Calculated properties

| Formula | Symmetry | Method | Result |
|---|---|---|---|
| CaZn3O4 | Amm2 | r²SCAN shifted to the HSE06 gap | refractive index for 589 nm light polarised parallel to the a-axis 2.00; refractive index along the b axis at 589 nm 2.02; refractive index n<sub>c</sub> at 589 nm 1.99 |
| SnZnAs<sub>2</sub> | P-4m2, #115 | r²SCAN+rVV10 shifted to the HSE06 gap | n<sub>o</sub>(589 nm) 4.15; refractive index n<sub>c</sub> at 589 nm 4.40 |
| Bi<sub>2</sub>Sr<sub>4</sub>O | I4mm, #107 | r²SCAN shifted to the HSE06 gap with spin–orbit coupling | n<sub>o</sub>(589 nm) 3.25; refractive index n<sub>c</sub> at 589 nm 3.49 |
| CsKPbO3 | Cmcm | r²SCAN shifted to the HSE06 gap | refractive index for 589 nm light polarised parallel to the a-axis 1.91; refractive index along the b axis at 589 nm 1.95; refractive index n<sub>c</sub> at 589 nm 2.00 |
| Pb<sub>2</sub>SrO<sub>2</sub>Cl<sub>2</sub> | C2/m, #12 | r²SCAN+rVV10 shifted to the HSE06 gap | refractive index at 589 nm in a direction 5° from the a axis 2.02; refractive index at 589 nm nearly normal to the ab plane 2.08; refractive index along the b axis at 589 nm 2.13 |
| P<sub>2</sub>Te<sub>4</sub>O<sub>13</sub> | P2<sub>1</sub>/c, #14 | r²SCAN+rVV10 shifted to the HSE06 gap | refractive index at 589 nm in a direction 49° from the a axis 2.04; refractive index along the b axis at 589 nm 2.04; principal refractive index at 589 nm (axis inclined 21° to c) 2.10 |
| C<sub>4</sub>H<sub>6</sub>N<sub>4</sub>O<sub>2</sub> | Cmcm, #63 | r²SCAN+rVV10 shifted to the HSE06 gap | refractive index for 589 nm light polarised parallel to the a-axis 1.71; refractive index along the b axis at 589 nm 1.55; refractive index n<sub>c</sub> at 589 nm 1.74 |
| InCoNaF<sub>6</sub> | P-31c, #163 | r²SCAN+U shifted to the HSE06 gap | n<sub>o</sub>(589 nm) 1.49; refractive index n<sub>c</sub> at 589 nm 1.44 |
| OsCs<sub>2</sub>O<sub>3</sub> | P6<sub>3</sub>/mmc, #194 | r²SCAN+rVV10 shifted to the HSE06 gap | n<sub>o</sub>(589 nm) 1.83; refractive index n<sub>c</sub> at 589 nm 1.77 |
| C10H8N2O4S | P-1 | r²SCAN+rVV10 shifted to the HSE06 gap | refractive index n at 36° from [010] (λ = 589 nm) 1.53; refractive index at 589 nm in a direction 13° from the a axis 2.03; principal refractive index at 589 nm (axis inclined 37° to c) 2.21 |
| ErSmLi<sub>2</sub>Se<sub>4</sub> | P2/m, #10 | r²SCAN shifted to the HSE06 gap | refractive index at 589 nm normal to the bc plane 2.56; refractive index along the b axis at 589 nm 2.72; refractive index n<sub>c</sub> at 589 nm 2.72 |
| C<sub>22</sub>H<sub>28</sub>N<sub>6</sub>O<sub>8</sub>Zn | P-1, #2 | r²SCAN+rVV10 shifted to the HSE06 gap | refractive index n at 13° from [010] (λ = 589 nm) 1.55; refractive index at 589 nm in a direction 41° from the a axis 1.87; principal refractive index at 589 nm (axis inclined 22° to c) 2.06 |
| InBiBa<sub>2</sub>S<sub>5</sub> | Cmc2<sub>1</sub>, #36 | r²SCAN+rVV10 shifted to the HSE06 gap | refractive index for 589 nm light polarised parallel to the a-axis 2.79; refractive index along the b axis at 589 nm 2.64; refractive index n<sub>c</sub> at 589 nm 2.69 |
| Mn<sub>3</sub>La<sub>2</sub>Sb<sub>3</sub>O<sub>14</sub> | C2/m, #12 | r²SCAN+U shifted to the HSE06 gap | refractive index along the b axis at 589 nm 1.98; refractive index at 589 nm normal to the bc plane 2.02; refractive index n<sub>c</sub> at 589 nm 2.07 |
| AlGaBa<sub>2</sub>Te<sub>5</sub> | Cmc2<sub>1</sub>, #36 | r²SCAN+rVV10 shifted to the HSE06 gap | refractive index for 589 nm light polarised parallel to the a-axis 3.22; refractive index along the b axis at 589 nm 3.04; refractive index n<sub>c</sub> at 589 nm 3.32 |
| HfIn<sub>2</sub>Se<sub>3</sub> | P2<sub>1</sub>/m, #11 | r²SCAN+rVV10 shifted to the HSE06 gap | refractive index at 589 nm in a direction 37° from the a axis 3.87; refractive index along the b axis at 589 nm 4.40; principal refractive index at 589 nm (axis inclined 47° to c) 4.80 |